Calculated properties

Ca₆N₃H₂Br (space group P-3m1, no. 164)
functional: r2SCAN with spin–orbit coupling
valence spin splitting: 0.00 meV
valence spin splitting coefficient α: 0.00 eV Å
conduction spin splitting: 0.00 meV
conduction spin splitting coefficient α: 0.00 eV Å

intermetallic Zr₂Ni₂InBi (space group I-42d, no. 122)
functional: r2SCAN
elastic constant (C11): 235 GPa
elastic constant (C12): 66.0 GPa
elastic constant (C13): 65.3 GPa
elastic constant (C33): 228 GPa
elastic constant (C44): 63.0 GPa
elastic constant (C66): 63.3 GPa

CaHI(001)/Ba₃In₂O₆(001) heterointerface
functional: r2SCAN+rVV10 with HSE06 band edges
valence offset (film less substrate): -1.62 eV
conduction offset (film less substrate): 0.179 eV

MgCd₃Te₄ (magnesium cadmium telluride) (space group Pmm2, no. 25), +2.4% shear strain between [001] and [010]
functional: HSE06
lowest optical phonon at the zone centre (negative if imaginary): 35.22 cm⁻¹

CsLiZnO₂ (cesium lithium zinc oxide) (space group I-4m2, no. 119)
functional: HLE16
remark: doubtful
hole mass (harmonic mean over directions): 3.635 m_e

C₃H₆N₂O₄ (space group P2₁/c, no. 14)
functional: r2SCAN+rVV10 shifted to the HSE06 gap
refractive index at 589 nm (along b): 1.47
refractive index at 589 nm (at 15° from a): 1.71
refractive index at 589 nm (at 29° from c): 1.75

La₂RuC (lanthanum ruthenium carbide) (space group Immm, no. 71)
functional: r2SCAN+rVV10
plasma frequency: 3.48 eV
rms Fermi velocity: 4.01 ×10⁵ m/s
resistivity times mean free path: 19.3 ×10⁻¹⁶ Ω m²
lowest plasma frequency: 2.23 eV
highest plasma frequency: 5.06 eV
resistivity times mean free path along best axis: 10.8 ×10⁻¹⁶ Ω m²

Cu₂PtSi (copper platinum silicide) (space group Imm2, no. 44)
functional: r2SCAN
states at Fermi level with spin-orbit coupling: 0.38 per eV per atom
cohesive energy with spin-orbit coupling: 4.65 eV/atom

HfVB2 (space group Amm2)
functional: rSCAN
computed band gap: 0.00 eV

Cd₄Te₂SeS (space group I-42m, no. 121)
functional: r2SCAN with spin–orbit coupling
remark: The undoped crystal's own electrons and holes change the coefficient by 10 μV/K or more up to 10¹⁸ per cm³ at 900 K, and the second set's often at heavier doping and lower temperature too. Those values hang on the gap, and on giving electrons and holes the same relaxation time. r2SCAN usually makes a gap too narrow. HSE06 gives these bands a gap of 1.16 eV
undoped Seebeck coefficient (600 K): -477 μV/K
undoped Seebeck coefficient (900 K): -324 μV/K

tungsten dioxydibromide (WO₂Br₂) (space group Cc, no. 9)
functional: r2SCAN+rVV10 shifted to the HSE06 gap
refractive index at long wavelengths: 2.45
electronic permittivity: 5.99
refractive index at 589 nm: 2.91
birefringence at long wavelengths: 0.552
birefringence at 589 nm: 1.133
onset of direct absorption at 1 per μm: 2.31 eV

C₄H₂Cl₂N₂ (space group P2₁/c, no. 14)
functional: r2SCAN+rVV10 shifted to the HSE06 gap
onset of direct absorption at 1 per μm: 4.98 eV
computed onset above band gap: 0.09 eV
onset of direct absorption at 10 per μm: 5.14 eV
direct absorption at 589 nm: 0.00 per μm
efficiency of an ideal solar cell 0.5 μm thick by direct absorption: 0.0 %